First-principles data

EuCo₂Si₂ in I4/mmm, tetragonal; r2SCAN; net magnetic moment 6.89 μB per formula unit
BaCeCuTeSe₂ in Cmcm, orthorhombic; r²SCAN+rVV10; total spin moment 0.00 μB per formula unit
Cr₃ZnInO₈ in P6₃mc, hexagonal; PBE+U (remark: another spin order may be lower); net moment per formula unit 6.99 μB
ScMg₅ in P4/mmm, tetragonal; r2SCAN; total magnetic moment per formula unit 0.7 μB